Simulation summary

- tetragonal Mo5Si3 [I4/mcm], copper dissolved at low concentration: DFT-r2SCAN solution energy of Cu relative to its pure element 0.33 eV, solution energy of Cu referenced to its chemical potential at saturation 0.33 eV, Cu-induced volume change per dopant atom 0.3 Å^3, enthalpy of solution at saturation relative to that from the pure element 0.00 eV
- Ti3N [R-3c], copper dissolved at low concentration: DFT-r2SCAN solution energy of Cu relative to its pure element 1.87 eV, solution energy of Cu referenced to its chemical potential at saturation 2.22 eV, Cu-induced volume change per dopant atom 12.7 Å^3, enthalpy of solution at saturation relative to that from the pure element 0.35 eV
- MnFe4Co6Si [Immm], copper dissolved at low concentration: DFT-r2SCAN solution energy of Cu relative to its pure element 0.61 eV, solution energy of Cu referenced to its chemical potential at saturation 0.61 eV, Cu-induced volume change per dopant atom -1.3 Å^3, enthalpy of solution at saturation relative to that from the pure element 0.00 eV
- γ-MoC [P-6m2], copper dissolved at low concentration: DFT-r2SCAN solution energy of Cu relative to its pure element 3.84 eV, solution energy of Cu referenced to its chemical potential at saturation 3.84 eV, Cu-induced volume change per dopant atom -0.9 Å^3, enthalpy of solution at saturation relative to that from the pure element 0.00 eV
- UBN [Cmcm], copper dissolved at low concentration: DFT-r2SCAN solution energy of Cu relative to its pure element 2.04 eV, solution energy of Cu referenced to its chemical potential at saturation 2.04 eV, Cu-induced volume change per dopant atom 9.1 Å^3, enthalpy of solution at saturation relative to that from the pure element 0.00 eV